Calculated properties

sodium lanthanum titanate (P4/mmm, #123) (at 2.5 GPa) was studied in DFT (PBEsol), where its average volume per atom equals 11.4 Å^3/atom. Ni₁₄SiV (P4/mmm, #123) was studied in r2SCAN meta-GGA, where its average volume per atom equals 10.6 Å^3/atom. Within r2SCAN meta-GGA, MoCrIr2 (P4/mmm) is found to have a formation enthalpy of -0.27 eV per atom. Within r2SCAN meta-GGA, Cu₂Si (Cmmm, #65) is found to have a real part ε_1 of the complex permittivity for 633 nm light of -13 and an imaginary dielectric function ε_2(633 nm) of 17. Within r2SCAN meta-GGA, Hf2CrNi9 (P4/mmm) is found to have an absolute value of the spin moment μ_S at the Cr site (SOC included) of 2.61 μ_B and a total spin magnetization with SOC of 2.37 μB per formula unit. Within r2SCAN+rVV10, a neutral Sb vacancy in SrSb2 (P21/m) (site 2e at 0.44 0.25 0.89, Sb-rich) is found to have an unrelaxed defect formation energy of 1.15 eV and a change in total magnetic moment of 0.0 μ_B. Within r2SCAN meta-GGA, AgP2O6 (Cmcm) is found to have a calculated electronic band gap of 0.93 eV. Within r2SCAN meta-GGA, AgCa₂Si (P2₁/m, #11) is found to have a formation enthalpy of -0.40 eV per atom. Within r2SCAN+rVV10 shifted to the HSE06 gap, Ce₃NpRb₃S₈ (R3̄m, #166) is found to have a real part of the refractive index at 589 nm with the electric field perpendicular to c of 2.37 and a refractive index at 589 nm for light polarized along c of 1.95. Within r2SCAN meta-GGA, FeHfInRh (P4̄2m, #111) is found to have a crystal density of 11.95 g/cm³, an average distance from each atom to its closest neighbor of 2.718 Å, an a-axis length of 6.311 Å and a c-axis lattice parameter of 6.311 Å. Bi₄STe₅ (Cm, #8) was studied in r2SCAN+rVV10, where its average Bader volume of Bi equals 26.5 Å3, its average Bader volume of Te equals 39.5 Å3 and its average Bader volume of S equals 32.4 Å3. Within DFT (PBEsol), Ga₂S₄Sb (I4/m, #87) (+0.8% biaxial strain in the (001) plane) (remark: doubtful: a missing or small moment may come from starting with too little spin, or none) is found to have a density of states within about 0.2 eV of the Fermi energy of 0.599 states/eV per atom.